Computed values

- cubic manganese (Mn) [Fm3̄m, #225]: PBE unit-cell volume 43.00 Å³, number of atoms in the cell 4
- hexagonal Hf₃NiRh₂Ga₃ intermetallic [P6̄2m, #189]: r2SCAN unit cell volume (Z = 1) 144.8 Å³
- LaCo2Ge2 [I4/mmm]: HSEsol conventional cell volume 163.0 Å³, number of formula units Z 2
- trigonal Y₁₀Si₆B [P3̄1m, #162]: r2SCAN cell volume V 404.8 Å³, number of formula units Z 1, volume per atom 23.81 Å³
- Zn4S3Se [I4/mmm]: r2SCAN volume of the conventional unit cell 269.9 Å³, number of formula units Z 2
- hexagonal indium gold aluminum germanide (In₃AuAl₃Ge₂) [P6̄2m, #189]: MACE-MPA-0 (machine-learned potential) unit cell volume 188.4 Å³, number of formula units Z 1, volume per atom 20.93 Å³
- LiGaSe2 [I-42d]: PBEsol cell volume (Z = 4) 368.1 Å³, volume per atom 23.00 Å³
- Ni6O5(OH)2 [R-3m]: r2SCAN+U+rVV10 conventional cell volume (hexagonal axes, 45 atoms) 382.9 Å³, volume per atom 8.510 Å³
- triclinic zinc tantalum sulfide (Zn₃Ta₁₄S₂₄) [P1, #1]: r2SCAN unit cell volume (41 atoms) 745.4 Å³, volume per atom 18.18 Å³
- monoclinic rubidium carbonate (Rb₂CO₃) [P2₁/c, #14]: vdW-DF3-opt2 unit cell volume 417.6 Å³, number of formula units Z 4
- BaIn2Te4 [P4/nbm]: PBEsol unit cell volume (14 atoms) 507.3 Å³
- orthorhombic hafnium palladium silicide (HfPd₃Si₅) [Imm2, #44]: PBEsol cell volume V 300.9 Å³, number of formula units Z 2, volume per atom 16.72 Å³
- monoclinic cesium cerium scandium sulfide (Cs₃CeSc₂S₆) [C2/m, #12]: r2SCAN+rVV10 cell volume V 659.3 Å³, number of formula units Z 2
- Eu2Pt5Pd2In16 [Cmmm]: PBE+U cell volume (Z = 2) 1148 Å³
- BaMg2ZnGa [I4mm]: r2SCAN cell volume V (10 atoms) 258.6 Å³
- trigonal scandium gallium aluminum nitride (ScGa₂AlN₄) [P3m1, #156]: LDA volume of the conventional unit cell 92.51 Å³, number of formula units Z 1
- monoclinic C₈H₆N₂S₆ [P2₁/c, #14]: PET-OMat-S+D3(BJ) (machine-learned potential) unit cell volume 570.1 Å³, number of atoms in the cell 44, volume per atom 12.96 Å³
- monoclinic silver scandium hafnium sulfide (Ag₃Sc₃HfS₈) [C2/m, #12]: r2SCAN unit-cell volume 635.7 Å³, number of atoms in the cell 30, volume per atom 21.19 Å³
- Hf3Fe [Pnma]: LDA unit cell volume (16 atoms) 288.0 Å³, volume per atom 18.00 Å³
- cubic FeRh₇ intermetallic [P4₃32, #212]: r2SCAN volume of the unit cell 435.2 Å³, number of atoms in the cell 32
- monoclinic rubidium dysprosium thulium sulfide (Rb₃Dy₂TmS₆) [C2/m, #12]: r2SCAN+rVV10 volume of the conventional unit cell 637.7 Å³, number of formula units Z 2
- tetragonal lanthanum ruthenium manganese silicide (LaRuMnSi₂) [I4̄m2, #119]: MACE-MPA-0 (machine-learned potential) unit cell volume (10 atoms) 176.8 Å³
- tetragonal tantalum nickel silicide (TaNi₂Si₂) [I4/mmm, #139]: HSE06 unit cell volume (Z = 2) 126.0 Å³
- trigonal MgCu₅S₃Te₃ [P3m1, #156]: PET-OMAD-S (machine-learned potential) cell volume 252.4 Å³, number of formula units Z 1